Simulation summary

| crystal | symmetry | system | theory | result |
|---|---|---|---|---|
| PbMgSSe | P4/mmm | - | PET-MAD-S 1.6 (machine-learned potential) | lowest q = 0 optical phonon frequency ν_opt (minus sign if imaginary) -134.5 cm⁻¹ |
| CN | Pnnm | ε_[010] = -1%, uniaxial | r²SCAN | lowest q = 0 optical phonon frequency ν_opt (minus sign if imaginary) 292.7 cm⁻¹ |
| MoLi3O3F3 | R3 | pressure: 1.5 GPa | GGA-PBEsol | lowest q = 0 optical phonon frequency ν_opt (minus sign if imaginary) 160.6 cm⁻¹; relative permittivity εr (electronic contribution, averaged over directions) 3.040; direction-averaged n(0) 1.744; optical birefringence (extraordinary minus ordinary) -0.141 |
| Pb5Si2C | Cmm2 | - | optB88-vdW | lowest q = 0 optical phonon frequency ν_opt (minus sign if imaginary) 14.05 cm⁻¹ |
| SnAg2GeBr6 | R3 | ε_[0001] = -1.5%, uniaxial | r²SCAN | lowest q = 0 optical phonon frequency ν_opt (minus sign if imaginary) 26.40 cm⁻¹ |
| Zn2Pt | P-3m1 | at the lattice parameters of PtAu2 | CHGNet 0.3.0 (machine-learned potential) | lowest q = 0 optical phonon frequency ν_opt (minus sign if imaginary) 45.77 cm⁻¹ |
| RhNb | P4/mmm | +3.6% shear deformation between [100] and [001] | GGA-PBEsol | lowest q = 0 optical phonon frequency ν_opt (minus sign if imaginary) 152.0 cm⁻¹ |
| H2Ba2SOI2 | Cm | - | r2SCAN+rVV10 | lowest q = 0 optical phonon frequency ν_opt (minus sign if imaginary) 47.75 cm⁻¹ |
| Rh9Ta2Zr | P-3m1 | ε_[11-20] = -2%, uniaxial | GGA-PBEsol | lowest q = 0 optical phonon frequency ν_opt (minus sign if imaginary) 100.9 cm⁻¹ |
| Al4GaP2As3 | I-4m2 | ε_[110] = -0.75%, uniaxial | GGA-PBEsol | lowest q = 0 optical phonon frequency ν_opt (minus sign if imaginary) 71.24 cm⁻¹; relative permittivity εr (electronic contribution, averaged over directions) 9.513; direction-averaged n(0) 3.084 |
| Cd2NiCo | P4/mmm | - | optB88-vdW | lowest q = 0 optical phonon frequency ν_opt (minus sign if imaginary) 47.62 cm⁻¹ |
| PtMo | Pmma | - | MEAM (force field) | lowest q = 0 optical phonon frequency ν_opt (minus sign if imaginary) 79.87 cm⁻¹ |
| Ga6N5P | P31m | - | r²SCAN | lowest q = 0 optical phonon frequency ν_opt (minus sign if imaginary) 126.6 cm⁻¹; orientation-averaged phonon thermal conductivity at 300 K 80.10 W/m·K; κL perpendicular to c at 300 K 76.36 W/m·K; c-axis phonon thermal conductivity κph at T = 300 K 87.59 W/m·K; orientation-averaged phonon thermal conductivity at 300 K for isotopically pure material 86.78 W/m·K |
| AgPt | P4/nmm | on the lattice of RuPt | GGA-PBEsol | lowest q = 0 optical phonon frequency ν_opt (minus sign if imaginary) 105.0 cm⁻¹; phonon-induced electrical resistivity parallel to the basal plane at 300 K 5.981 micro-ohm cm; phonon-limited resistivity along the c axis at 300 K 9.530 micro-ohm cm; λ 0.316; mean free path of electrons at 300 K 15.06 nm |
| Ga2Au2La | I4/mmm | - | HSE | lowest q = 0 optical phonon frequency ν_opt (minus sign if imaginary) 23.75 cm⁻¹ |
| ordered Ta0.75Nb0.25W | Pmm2 | - | PET-OMAD-S (machine-learned potential) | lowest q = 0 optical phonon frequency ν_opt (minus sign if imaginary) 98.42 cm⁻¹ |